hexagonal KSnS2 [P63/mmc] was studied in r2SCAN, where its vF (rms) equals 3.37 10⁵ m/s, its ωp (E ∥ a) equals 3.37 eV, its Drude plasma frequency for E ∥ b equals 3.37 eV and its c-axis plasma frequency equals 1.20 eV.